First-principles data

Cs2SrV4O12 (space group P4/mmm) / DFT (r2SCAN) / vibrational contribution to the entropy at 50 K 70 J/(mol K) / vibrational contribution to the entropy at 100 K 180 J/(mol K) / vibrational contribution to the entropy at 200 K 357 J/(mol K) / vibrational contribution to the entropy at 298 K 490 J/(mol K) / vibrational contribution to the entropy at 600 K 770 J/(mol K) / vibrational contribution to the entropy at 1000 K 998 J/(mol K)
HfS₂ (space group Fd3̄m) / DFT (r2SCAN) / vibrational contribution to the entropy at 50 K 10.8 J/(mol K) / vibrational contribution to the entropy at 100 K 29.4 J/(mol K) / vibrational contribution to the entropy at 200 K 64.2 J/(mol K) / vibrational contribution to the entropy at 298 K 90.0 J/(mol K) / vibrational contribution to the entropy at 600 K 139.5 J/(mol K) / vibrational contribution to the entropy at 1000 K 177.3 J/(mol K)
Zr(NH₃)F₄ (space group P1̄) / r2SCAN+rVV10 / vibrational contribution to the entropy at 50 K 9.0 J/(mol K) / vibrational contribution to the entropy at 100 K 35.1 J/(mol K) / vibrational contribution to the entropy at 200 K 94.5 J/(mol K) / vibrational contribution to the entropy at 298 K 144.9 J/(mol K) / vibrational contribution to the entropy at 600 K 255.6 J/(mol K) / vibrational contribution to the entropy at 1000 K 349.2 J/(mol K)
1T-PtSe₂ / r2SCAN+rVV10 / vibrational contribution to the entropy at 50 K 9.9 J/(mol K) / vibrational contribution to the entropy at 100 K 32.7 J/(mol K) / vibrational contribution to the entropy at 200 K 72.9 J/(mol K) / vibrational contribution to the entropy at 298 K 100.2 J/(mol K) / vibrational contribution to the entropy at 600 K 150.9 J/(mol K) / vibrational contribution to the entropy at 1000 K 188.7 J/(mol K)
ordered W₀.₂₅Mo₀.₇₅S₂ (space group P6̄m2) / r2SCAN+rVV10 / vibrational contribution to the entropy at 50 K 3.6 J/(mol K) / vibrational contribution to the entropy at 100 K 13.8 J/(mol K) / vibrational contribution to the entropy at 200 K 40.2 J/(mol K) / vibrational contribution to the entropy at 298 K 63.0 J/(mol K) / vibrational contribution to the entropy at 600 K 110.4 J/(mol K) / vibrational contribution to the entropy at 1000 K 147.6 J/(mol K)
Ba4IrO6 (space group R-3c) / DFT (r2SCAN) / vibrational contribution to the entropy at 50 K 36 J/(mol K) / vibrational contribution to the entropy at 100 K 104 J/(mol K) / vibrational contribution to the entropy at 200 K 223 J/(mol K) / vibrational contribution to the entropy at 298 K 314 J/(mol K) / vibrational contribution to the entropy at 600 K 491 J/(mol K) / vibrational contribution to the entropy at 1000 K 628 J/(mol K)
VFeRuAl (space group F4̄3m) / DFT (r2SCAN) / vibrational contribution to the entropy at 50 K 2.4 J/(mol K) / vibrational contribution to the entropy at 100 K 16.4 J/(mol K) / vibrational contribution to the entropy at 200 K 56.0 J/(mol K) / vibrational contribution to the entropy at 298 K 88.4 J/(mol K) / vibrational contribution to the entropy at 600 K 152.8 J/(mol K) / vibrational contribution to the entropy at 1000 K 202.8 J/(mol K)
ordered Ga₀.₇₅Al₀.₂₅N (space group Cm) / DFT (r2SCAN) / vibrational contribution to the entropy at 50 K 0.8 J/(mol K) / vibrational contribution to the entropy at 100 K 5.4 J/(mol K) / vibrational contribution to the entropy at 200 K 17.2 J/(mol K) / vibrational contribution to the entropy at 298 K 28.8 J/(mol K) / vibrational contribution to the entropy at 600 K 56.8 J/(mol K) / vibrational contribution to the entropy at 1000 K 80.4 J/(mol K)
W₅N₆ (space group P6₃/mcm) / DFT (r2SCAN) / vibrational contribution to the entropy at 50 K 7 J/(mol K) / vibrational contribution to the entropy at 100 K 37 J/(mol K) / vibrational contribution to the entropy at 200 K 111 J/(mol K) / vibrational contribution to the entropy at 298 K 179 J/(mol K) / vibrational contribution to the entropy at 600 K 337 J/(mol K) / vibrational contribution to the entropy at 1000 K 468 J/(mol K)
Rb₂PtCl₆ (space group Fm3̄m) / r2SCAN+rVV10 / vibrational contribution to the entropy at 50 K 59.4 J/(mol K) / vibrational contribution to the entropy at 100 K 142.2 J/(mol K) / vibrational contribution to the entropy at 200 K 263.7 J/(mol K) / vibrational contribution to the entropy at 298 K 344.7 J/(mol K) / vibrational contribution to the entropy at 600 K 496.8 J/(mol K) / vibrational contribution to the entropy at 1000 K 610.2 J/(mol K) [measured: standard entropy = 406 J/(mol K) (298 K)]
Ta₂Co (space group I4/mcm) / DFT (r2SCAN) / vibrational contribution to the entropy at 50 K 10.2 J/(mol K) / vibrational contribution to the entropy at 100 K 35.4 J/(mol K) / vibrational contribution to the entropy at 200 K 76.5 J/(mol K) / vibrational contribution to the entropy at 298 K 103.8 J/(mol K) / vibrational contribution to the entropy at 600 K 154.8 J/(mol K) / vibrational contribution to the entropy at 1000 K 192.6 J/(mol K)
Mn₅CrO₈ (space group C2/m) / r2SCAN+U / vibrational contribution to the entropy at 50 K 10 J/(mol K) / vibrational contribution to the entropy at 100 K 49 J/(mol K) / vibrational contribution to the entropy at 200 K 151 J/(mol K) / vibrational contribution to the entropy at 298 K 246 J/(mol K) / vibrational contribution to the entropy at 600 K 458 J/(mol K) / vibrational contribution to the entropy at 1000 K 627 J/(mol K)
SrRhIrO₆ (space group P312) / DFT (r2SCAN) / vibrational contribution to the entropy at 50 K 18.0 J/(mol K) / vibrational contribution to the entropy at 100 K 53.1 J/(mol K) / vibrational contribution to the entropy at 200 K 124.2 J/(mol K) / vibrational contribution to the entropy at 298 K 186.3 J/(mol K) / vibrational contribution to the entropy at 600 K 321.3 J/(mol K) / vibrational contribution to the entropy at 1000 K 431.1 J/(mol K)
Al₂SnO₄F₂ (space group Pnma) / DFT (r2SCAN) / vibrational contribution to the entropy at 50 K 5.4 J/(mol K) / vibrational contribution to the entropy at 100 K 27.9 J/(mol K) / vibrational contribution to the entropy at 200 K 85.5 J/(mol K) / vibrational contribution to the entropy at 298 K 141.3 J/(mol K) / vibrational contribution to the entropy at 600 K 270.0 J/(mol K) / vibrational contribution to the entropy at 1000 K 378.0 J/(mol K)
BiTe2 (space group C2/m) / r2SCAN+rVV10 / vibrational contribution to the entropy at 50 K 36.0 J/(mol K) / vibrational contribution to the entropy at 100 K 75.6 J/(mol K) / vibrational contribution to the entropy at 200 K 123.6 J/(mol K) / vibrational contribution to the entropy at 298 K 152.7 J/(mol K) / vibrational contribution to the entropy at 600 K 204.6 J/(mol K) / vibrational contribution to the entropy at 1000 K 242.7 J/(mol K)
MgZn₂F₆ (space group P3̄1m) / DFT (r2SCAN) / vibrational contribution to the entropy at 50 K 10.8 J/(mol K) / vibrational contribution to the entropy at 100 K 46.8 J/(mol K) / vibrational contribution to the entropy at 200 K 131.4 J/(mol K) / vibrational contribution to the entropy at 298 K 202.5 J/(mol K) / vibrational contribution to the entropy at 600 K 345.6 J/(mol K) / vibrational contribution to the entropy at 1000 K 457.2 J/(mol K)
GaCrS3 (space group C2/c) / DFT (r2SCAN) / vibrational contribution to the entropy at 50 K 8.5 J/(mol K) / vibrational contribution to the entropy at 100 K 34.0 J/(mol K) / vibrational contribution to the entropy at 200 K 87.0 J/(mol K) / vibrational contribution to the entropy at 298 K 128.0 J/(mol K) / vibrational contribution to the entropy at 600 K 209.0 J/(mol K) / vibrational contribution to the entropy at 1000 K 271.5 J/(mol K)
SrTi₄O₈ (space group P1̄) / r2SCAN+U / vibrational contribution to the entropy at 50 K 14 J/(mol K) / vibrational contribution to the entropy at 100 K 52 J/(mol K) / vibrational contribution to the entropy at 200 K 146 J/(mol K) / vibrational contribution to the entropy at 298 K 233 J/(mol K) / vibrational contribution to the entropy at 600 K 426 J/(mol K) / vibrational contribution to the entropy at 1000 K 585 J/(mol K)
CsGdS₂ (space group P6₃/mmc) / r2SCAN+rVV10 / vibrational contribution to the entropy at 50 K 22.4 J/(mol K) / vibrational contribution to the entropy at 100 K 58.8 J/(mol K) / vibrational contribution to the entropy at 200 K 114.0 J/(mol K) / vibrational contribution to the entropy at 298 K 150.8 J/(mol K) / vibrational contribution to the entropy at 600 K 218.4 J/(mol K) / vibrational contribution to the entropy at 1000 K 268.8 J/(mol K)
MgZn₂S₃ (space group Cmc2₁) / DFT (r2SCAN) / vibrational contribution to the entropy at 50 K 15.6 J/(mol K) / vibrational contribution to the entropy at 100 K 50.4 J/(mol K) / vibrational contribution to the entropy at 200 K 117.6 J/(mol K) / vibrational contribution to the entropy at 298 K 168.0 J/(mol K) / vibrational contribution to the entropy at 600 K 266.4 J/(mol K) / vibrational contribution to the entropy at 1000 K 342.0 J/(mol K)
YAgO₂ (space group P6₃/mmc) / DFT (r2SCAN) / vibrational contribution to the entropy at 50 K 16.0 J/(mol K) / vibrational contribution to the entropy at 100 K 38.8 J/(mol K) / vibrational contribution to the entropy at 200 K 77.6 J/(mol K) / vibrational contribution to the entropy at 298 K 108.4 J/(mol K) / vibrational contribution to the entropy at 600 K 171.2 J/(mol K) / vibrational contribution to the entropy at 1000 K 220.4 J/(mol K)
SrMg2Bi2 (space group P-3m1) / r2SCAN+rVV10 / vibrational contribution to the entropy at 50 K 35.5 J/(mol K) / vibrational contribution to the entropy at 100 K 86.5 J/(mol K) / vibrational contribution to the entropy at 200 K 158.5 J/(mol K) / vibrational contribution to the entropy at 298 K 205.5 J/(mol K) / vibrational contribution to the entropy at 600 K 290.5 J/(mol K) / vibrational contribution to the entropy at 1000 K 354.0 J/(mol K)
La3O3S (space group R-3) / DFT (r2SCAN) / vibrational contribution to the entropy at 50 K 15.4 J/(mol K) / vibrational contribution to the entropy at 100 K 56.0 J/(mol K) / vibrational contribution to the entropy at 200 K 133.7 J/(mol K) / vibrational contribution to the entropy at 298 K 191.8 J/(mol K) / vibrational contribution to the entropy at 600 K 306.6 J/(mol K) / vibrational contribution to the entropy at 1000 K 394.1 J/(mol K)
SrTaO₂N (space group Cc) / DFT (r2SCAN) / vibrational contribution to the entropy at 50 K 8.5 J/(mol K) / vibrational contribution to the entropy at 100 K 32.5 J/(mol K) / vibrational contribution to the entropy at 200 K 78.5 J/(mol K) / vibrational contribution to the entropy at 298 K 115.0 J/(mol K) / vibrational contribution to the entropy at 600 K 191.5 J/(mol K) / vibrational contribution to the entropy at 1000 K 252.5 J/(mol K)
Sr2PN3 (space group Cmce) / DFT (r2SCAN) / vibrational contribution to the entropy at 50 K 7.8 J/(mol K) / vibrational contribution to the entropy at 100 K 31.2 J/(mol K) / vibrational contribution to the entropy at 200 K 78.0 J/(mol K) / vibrational contribution to the entropy at 298 K 117.0 J/(mol K) / vibrational contribution to the entropy at 600 K 203.4 J/(mol K) / vibrational contribution to the entropy at 1000 K 275.4 J/(mol K)
Mg₁₄CoVO₁₆ (space group P4/mmm) / r2SCAN+U / vibrational contribution to the entropy at 50 K 6 J/(mol K) / vibrational contribution to the entropy at 100 K 48 J/(mol K) / vibrational contribution to the entropy at 200 K 243 J/(mol K) / vibrational contribution to the entropy at 298 K 451 J/(mol K) / vibrational contribution to the entropy at 600 K 925 J/(mol K) / vibrational contribution to the entropy at 1000 K 1312 J/(mol K)
chalcopyrite MgGeSb₂ / r2SCAN+rVV10 / vibrational contribution to the entropy at 50 K 26.0 J/(mol K) / vibrational contribution to the entropy at 100 K 60.8 J/(mol K) / vibrational contribution to the entropy at 200 K 114.8 J/(mol K) / vibrational contribution to the entropy at 298 K 151.2 J/(mol K) / vibrational contribution to the entropy at 600 K 218.8 J/(mol K) / vibrational contribution to the entropy at 1000 K 269.2 J/(mol K)
Cd₂OSe (space group I4̄2d) / DFT (r2SCAN) / vibrational contribution to the entropy at 50 K 25.6 J/(mol K) / vibrational contribution to the entropy at 100 K 59.6 J/(mol K) / vibrational contribution to the entropy at 200 K 110.0 J/(mol K) / vibrational contribution to the entropy at 298 K 144.8 J/(mol K) / vibrational contribution to the entropy at 600 K 211.2 J/(mol K) / vibrational contribution to the entropy at 1000 K 261.2 J/(mol K)
Rb₄ZnSb₂ (space group R3̄m) / r2SCAN+rVV10 / vibrational contribution to the entropy at 50 K 101.5 J/(mol K) / vibrational contribution to the entropy at 100 K 198.8 J/(mol K) / vibrational contribution to the entropy at 200 K 311.5 J/(mol K) / vibrational contribution to the entropy at 298 K 379.4 J/(mol K) / vibrational contribution to the entropy at 600 K 500.5 J/(mol K) / vibrational contribution to the entropy at 1000 K 589.4 J/(mol K)
AlB2-type CrB₂ (space group P6/mmm) / DFT (r2SCAN) / vibrational contribution to the entropy at 50 K 0.6 J/(mol K) / vibrational contribution to the entropy at 100 K 4.8 J/(mol K) / vibrational contribution to the entropy at 200 K 19.5 J/(mol K) / vibrational contribution to the entropy at 298 K 35.1 J/(mol K) / vibrational contribution to the entropy at 600 K 74.7 J/(mol K) / vibrational contribution to the entropy at 1000 K 109.5 J/(mol K) [measured: standard entropy = 32.9 J/(mol K) (hexagonal, 298 K)]
Ba2SnS3F2 (space group Pnma) / DFT (r2SCAN) / vibrational contribution to the entropy at 50 K 32.0 J/(mol K) / vibrational contribution to the entropy at 100 K 94.4 J/(mol K) / vibrational contribution to the entropy at 200 K 196.8 J/(mol K) / vibrational contribution to the entropy at 298 K 268.0 J/(mol K) / vibrational contribution to the entropy at 600 K 402.4 J/(mol K) / vibrational contribution to the entropy at 1000 K 503.2 J/(mol K)
rhombohedral CsGeCl3 (space group R3m) / r2SCAN+rVV10 / vibrational contribution to the entropy at 50 K 54.0 J/(mol K) / vibrational contribution to the entropy at 100 K 111.5 J/(mol K) / vibrational contribution to the entropy at 200 K 186.0 J/(mol K) / vibrational contribution to the entropy at 298 K 233.5 J/(mol K) / vibrational contribution to the entropy at 600 K 319.0 J/(mol K) / vibrational contribution to the entropy at 1000 K 382.5 J/(mol K)